1. Ag3Zn4Ga [P4/mmm]: DFT (r2SCAN) reflectivity (450 nm) 80 %, reflectivity (550 nm) 85 %, reflectivity (633 nm) 85 %, reflectivity (650 nm) 85 %
2. Zn2TeSe [I-42d], point defect Dy_Zn: hybrid DFT (HSE06) (remark: 4f levels left out) (+1/0) donor level above the valence band 2.27 eV, (+1/0) donor level below the conduction band 0.02 eV